OFR2 predicts that Ir$_{2}$Mn (Cmmm) (remark: doubtful: it includes the strain energy of another functional's geometry) has a formation energy of -0.2 eV/atom.